Simulation summary

Formula	Space group	Method	Result
PtRu4V5	P4/mmm	r²SCAN	energy above the ground-state hull 77 meV per atom; cohesive energy 5.74 eV atom⁻¹; D(EF) 0.86 per eV per atom; band-structure Sommerfeld coefficient γ_band 20.2 mJ/(mol K²); theoretical density 10.28 g/cm3; formation energy with SOC -0.318 eV atom⁻¹
ordered Mg0.5Zn0.5Ag3	P4/mmm	r²SCAN	energy above the ground-state hull 12 meV per atom; cohesive energy 2.62 eV atom⁻¹; D(EF) 0.28 per eV per atom; band-structure Sommerfeld coefficient γ_band 2.64 mJ/(mol K²); theoretical density 9.02 g/cm3
In2Cu3NiHf2	P3m1	r²SCAN	energy above the ground-state hull 17 meV per atom; cohesive energy 4.50 eV atom⁻¹; D(EF) 0.34 per eV per atom; band-structure Sommerfeld coefficient γ_band 6.40 mJ/(mol K²); theoretical density 10.7 g/cm3; formation energy with SOC -0.269 eV atom⁻¹
Mn23Er6	Fm-3m	r²SCAN	energy above the ground-state hull 0.0 meV per atom; D(EF) 0.43 per eV per atom; band-structure Sommerfeld coefficient γ_band 29.6 mJ/(mol K²); theoretical density 7.46 g/cm3; net non-4f magnetic moment 34.83 μB per formula unit
Co2La2Ca	Cmmm	r²SCAN	energy above the ground-state hull 84 meV per atom; cohesive energy 3.85 eV atom⁻¹; D(EF) 0.62 per eV per atom; band-structure Sommerfeld coefficient γ_band 7.30 mJ/(mol K²); theoretical density 4.99 g/cm3
Zn3Ba	Pmmn	r²SCAN	energy above the ground-state hull 20 meV per atom; cohesive energy 1.84 eV atom⁻¹; D(EF) 0.58 per eV per atom; band-structure Sommerfeld coefficient γ_band 5.48 mJ/(mol K²); theoretical density 5.69 g/cm3
Zr2InTe4	P2/m	r2SCAN+rVV10	energy above the ground-state hull 50 meV per atom; cohesive energy 4.38 eV atom⁻¹; D(EF) 0.39 per eV per atom; band-structure Sommerfeld coefficient γ_band 6.44 mJ/(mol K²); theoretical density 5.80 g/cm3; formation energy with SOC -0.850 eV atom⁻¹
NbTaCuS4	P3m1	r2SCAN+rVV10	energy above the ground-state hull 32 meV per atom; cohesive energy 5.60 eV atom⁻¹; D(EF) 0.32 per eV per atom; band-structure Sommerfeld coefficient γ_band 5.32 mJ/(mol K²); theoretical density 6.25 g/cm3; formation energy with SOC -1.091 eV atom⁻¹
Fe4Ir	I4/m	r²SCAN	energy above the ground-state hull 5 meV per atom; cohesive energy 5.29 eV atom⁻¹; D(EF) 0.43 per eV per atom; band-structure Sommerfeld coefficient γ_band 5.10 mJ/(mol K²); theoretical density 11.09 g/cm3; formation energy with SOC -0.135 eV atom⁻¹
SnCrZnSe4	Imma	r²SCAN	energy above the ground-state hull 81 meV per atom; cohesive energy 3.25 eV atom⁻¹; D(EF) 0.38 per eV per atom; band-structure Sommerfeld coefficient γ_band 6.23 mJ/(mol K²); theoretical density 5.61 g/cm3; formation energy with SOC -0.628 eV atom⁻¹
UCsSe2	P6_3/mmc	r2SCAN+rVV10	energy above the ground-state hull 0.0 meV per atom; cohesive energy 4.67 eV atom⁻¹; D(EF) 0.10 per eV per atom; band-structure Sommerfeld coefficient γ_band 0.96 mJ/(mol K²); theoretical density 6.54 g/cm3; formation energy with SOC -1.601 eV atom⁻¹
ordered AgIn0.5Al0.5	Pmm2	r²SCAN	energy above the ground-state hull 78 meV per atom; cohesive energy 2.91 eV atom⁻¹; D(EF) 0.25 per eV per atom; band-structure Sommerfeld coefficient γ_band 1.20 mJ/(mol K²); theoretical density 8.04 g/cm3
Cu5PtSc6	Cmmm	r²SCAN	energy above the ground-state hull 0.0 meV per atom; cohesive energy 4.57 eV atom⁻¹; D(EF) 0.60 per eV per atom; band-structure Sommerfeld coefficient γ_band 17.0 mJ/(mol K²); theoretical density 6.34 g/cm3; formation energy with SOC -0.462 eV atom⁻¹
Eu2O2Te	I4/mmm	r²SCAN	energy above the ground-state hull 5 meV per atom; cohesive energy 5.15 eV atom⁻¹; D(EF) 1.03 per eV per atom; band-structure Sommerfeld coefficient γ_band 12.10 mJ/(mol K²); theoretical density 7.27 g/cm3; formation energy with SOC -2.714 eV atom⁻¹
Al6Y2La	P6/mmm	r²SCAN	energy above the ground-state hull 56 meV per atom; cohesive energy 4.26 eV atom⁻¹; D(EF) 0.45 per eV per atom; band-structure Sommerfeld coefficient γ_band 9.54 mJ/(mol K²); theoretical density 3.99 g/cm3
CuCo2MnN	P4/mmm	r²SCAN	energy above the ground-state hull 136 meV per atom; cohesive energy 4.37 eV atom⁻¹; D(EF) 0.59 per eV per atom; band-structure Sommerfeld coefficient γ_band 6.90 mJ/(mol K²); theoretical density 7.68 g/cm3
AlPtAu2	P4mm	r²SCAN	energy above the ground-state hull 114 meV per atom; cohesive energy 4.47 eV atom⁻¹; D(EF) 0.28 per eV per atom; band-structure Sommerfeld coefficient γ_band 2.60 mJ/(mol K²); theoretical density 15.94 g/cm3; formation energy with SOC -0.427 eV atom⁻¹
ReSmRa2O6	Fm-3m	r²SCAN	energy above the ground-state hull 0.0 meV per atom; D(EF) 0.43 per eV per atom; band-structure Sommerfeld coefficient γ_band 10.1 mJ/(mol K²); theoretical density 9.37 g/cm3; net non-4f magnetic moment 0.00 μB per formula unit; formation energy with SOC -2.791 eV atom⁻¹
Pt2MnTe6	C2/m	r2SCAN+rVV10	energy above the ground-state hull 35 meV per atom; cohesive energy 3.80 eV atom⁻¹; D(EF) 0.28 per eV per atom; band-structure Sommerfeld coefficient γ_band 5.94 mJ/(mol K²); theoretical density 8.23 g/cm3; formation energy with SOC -0.374 eV atom⁻¹
Ca5Ga2	Ibam	r²SCAN	energy above the ground-state hull 28 meV per atom; cohesive energy 2.64 eV atom⁻¹; D(EF) 0.22 per eV per atom; band-structure Sommerfeld coefficient γ_band 3.57 mJ/(mol K²); theoretical density 2.68 g/cm3
Co6TiP4	P-6m2	r²SCAN	energy above the ground-state hull 32 meV per atom; cohesive energy 4.86 eV atom⁻¹; D(EF) 0.32 per eV per atom; band-structure Sommerfeld coefficient γ_band 8.4 mJ/(mol K²); theoretical density 7.16 g/cm3
CdH4	P1	r2SCAN+rVV10	energy above the ground-state hull 77 meV per atom; cohesive energy 2.06 eV atom⁻¹; D(EF) 0.08 per eV per atom; band-structure Sommerfeld coefficient γ_band 0.90 mJ/(mol K²); theoretical density 2.97 g/cm3
Ir5Sc2Ge	Pbam	r²SCAN	energy above the ground-state hull 0.0 meV per atom; cohesive energy 6.72 eV atom⁻¹; D(EF) 0.25 per eV per atom; band-structure Sommerfeld coefficient γ_band 4.72 mJ/(mol K²); theoretical density 15.51 g/cm3; formation energy with SOC -0.749 eV atom⁻¹
Rh3As2	P2_1/m	r²SCAN	energy above the ground-state hull 91 meV per atom; cohesive energy 4.85 eV atom⁻¹; D(EF) 0.40 per eV per atom; band-structure Sommerfeld coefficient γ_band 4.75 mJ/(mol K²); theoretical density 8.65 g/cm3